{"compound": "As2CuLu", "space_group": "P4/nmm, no. 129", "method": "DFT (r2SCAN)", "absorptive part of the interband relative permittivity at 0.5 eV": 28, "absorptive part of the interband relative permittivity at 0.75 eV": 20, "absorptive part of the interband relative permittivity at 1 eV": 13, "absorptive part of the interband relative permittivity at 1.25 eV": 11, "absorptive part of the interband relative permittivity at 1.5 eV": 11, "absorptive part of the interband relative permittivity at 2 eV": 13}
{"compound": "Mg3PtRh2Y3", "space_group": "P-62m, no. 189", "method": "DFT (r2SCAN)", "absorptive part of the interband relative permittivity at 0.5 eV": 62, "absorptive part of the interband relative permittivity at 0.75 eV": 49, "absorptive part of the interband relative permittivity at 1 eV": 42, "absorptive part of the interband relative permittivity at 1.25 eV": 42, "absorptive part of the interband relative permittivity at 1.5 eV": 24, "absorptive part of the interband relative permittivity at 2 eV": 17}
{"compound": "PS2Zr2", "space_group": "R-3m, no. 166", "method": "r2SCAN+rVV10", "absorptive part of the interband relative permittivity at 0.5 eV": 0.05, "absorptive part of the interband relative permittivity at 0.75 eV": 1.3, "absorptive part of the interband relative permittivity at 1 eV": 4.0, "absorptive part of the interband relative permittivity at 1.25 eV": 9.6, "absorptive part of the interband relative permittivity at 1.5 eV": 17, "absorptive part of the interband relative permittivity at 2 eV": 6.9}
{"compound": "Al3AuBa2Ga4", "space_group": "P-4m2, no. 115", "method": "DFT (r2SCAN)", "absorptive part of the interband relative permittivity at 0.5 eV": 57, "absorptive part of the interband relative permittivity at 0.75 eV": 38, "absorptive part of the interband relative permittivity at 1 eV": 27, "absorptive part of the interband relative permittivity at 1.25 eV": 20, "absorptive part of the interband relative permittivity at 1.5 eV": 21, "absorptive part of the interband relative permittivity at 2 eV": 23}